intermetallic TiVMoIr (F-43m, No. 216)
functional: DFT-r2SCAN
reflectance trough wavelength: 560 nm
reflectance at the dip minimum: 60 %

BaRh2GaP (I4mm)
functional: DFT-r2SCAN
reflectance trough wavelength: 440 nm
reflectance at the dip minimum: 40 %

intermetallic MgAgAu4Zn2 (R-3m, No. 166)
functional: DFT-r2SCAN
reflectance trough wavelength: 560 nm
reflectance at the dip minimum: 69 %

intermetallic Ca3Pt2 (P-3m1, No. 164)
functional: DFT-r2SCAN
reflectance trough wavelength: 480 nm
reflectance at the dip minimum: 34 %

tantalum niobium gold carbide (TaNbAuC) (R3m, No. 160)
functional: DFT-r2SCAN
reflectance trough wavelength: 410 nm
reflectance at the dip minimum: 46 %

HfRuIn5 (P4/mmm)
functional: DFT-r2SCAN
reflectance trough wavelength: 500 nm
reflectance at the dip minimum: 46 %

Sc2PdAl8 (P4/mmm)
functional: DFT-r2SCAN
reflectance trough wavelength: 700 nm
reflectance at the dip minimum: 52 %

intermetallic BaPdAgSn2 (P4/nmm, No. 129)
functional: DFT-r2SCAN
reflectance trough wavelength: 400 nm
reflectance at the dip minimum: 27 %

intermetallic Sc5MgRh4 (P4/mmm, No. 123)
functional: DFT-r2SCAN
reflectance trough wavelength: 410 nm
reflectance at the dip minimum: 30 %

Cs2Se2Cl (C2/m)
functional: r2SCAN+rVV10
reflectance trough wavelength: 570 nm
reflectance at the dip minimum: 10 %

BaGeIr2P (I4mm, No. 107)
functional: DFT-r2SCAN
reflectance trough wavelength: 470 nm
reflectance at the dip minimum: 34 %

intermetallic Hf4IrBi2 (I4/mcm, No. 140)
functional: DFT-r2SCAN
reflectance trough wavelength: 400 nm
reflectance at the dip minimum: 40 %

intermetallic Ba2Pd3Ag (R-3m, No. 166)
functional: DFT-r2SCAN
reflectance trough wavelength: 560 nm
reflectance at the dip minimum: 42 %

Sr2Zn7In (P-4m2)
functional: DFT-r2SCAN
reflectance trough wavelength: 650 nm
reflectance at the dip minimum: 67 %

full-Heusler MnRh2Ti
functional: DFT-r2SCAN
reflectance trough wavelength: 600 nm
reflectance at the dip minimum: 51 %

intermetallic Mg2Au3Al2 (C2/m, No. 12)
functional: DFT-r2SCAN
reflectance trough wavelength: 580 nm
reflectance at the dip minimum: 63 %

Ba2Cu4Sb3As (P-4m2)
functional: DFT-r2SCAN
reflectance trough wavelength: 640 nm
reflectance at the dip minimum: 30 %

yttrium platinum zinc silicide (Y3PtZn3Si2) (P-62m, No. 189)
functional: DFT-r2SCAN
reflectance trough wavelength: 480 nm
reflectance at the dip minimum: 44 %

CPZr2 (P63/mmc, No. 194)
functional: DFT-r2SCAN
reflectance trough wavelength: 560 nm
reflectance at the dip minimum: 40 %

calcium lanthanum scandium sulfide (Ca2LaScS4) (P2/m, No. 10)
functional: DFT-r2SCAN
reflectance trough wavelength: 450 nm
reflectance at the dip minimum: 8 %

strontium magnesium rhodium antimonide (Sr2MgRh4Sb3) (P-4m2, No. 115)
functional: DFT-r2SCAN
reflectance trough wavelength: 660 nm
reflectance at the dip minimum: 51 %

intermetallic LaYMg (I4mm, No. 107)
functional: DFT-r2SCAN
reflectance trough wavelength: 690 nm
reflectance at the dip minimum: 58 %

intermetallic In2Sn5Bi2 (C2/m, No. 12)
functional: r2SCAN+rVV10
reflectance trough wavelength: 710 nm
reflectance at the dip minimum: 78 %

barium lanthanum nickel antimonide (BaLaNi2Sb2) (P-3m1, No. 164)
functional: r2SCAN+rVV10
reflectance trough wavelength: 440 nm
reflectance at the dip minimum: 27 %

intermetallic CoRhIr (P3m1, No. 156)
functional: DFT-r2SCAN
reflectance trough wavelength: 390 nm
reflectance at the dip minimum: 68 %

intermetallic MgMnAu2 (P4/mmm, No. 123)
functional: DFT-r2SCAN
reflectance trough wavelength: 660 nm
reflectance at the dip minimum: 60 %

intermetallic Cu2Sn (P4/nmm, No. 129)
functional: DFT-r2SCAN
reflectance trough wavelength: 550 nm
reflectance at the dip minimum: 57 %

intermetallic Mg4Rh (I4/m, No. 87)
functional: DFT-r2SCAN
reflectance trough wavelength: 670 nm
reflectance at the dip minimum: 55 %

Ca4PtAu3 (Pmm2)
functional: DFT-r2SCAN
reflectance trough wavelength: 650 nm
reflectance at the dip minimum: 42 %

Zr2ZnGa3 (Fmmm)
functional: DFT-r2SCAN
reflectance trough wavelength: 450 nm
reflectance at the dip minimum: 46 %

strontium gold indium germanide (Sr2Au3InGe4) (P-4m2, No. 115)
functional: DFT-r2SCAN
reflectance trough wavelength: 400 nm
reflectance at the dip minimum: 46 %

intermetallic BaIn6Ga2 (P4/mmm, No. 123)
functional: DFT-r2SCAN
reflectance trough wavelength: 450 nm
reflectance at the dip minimum: 73 %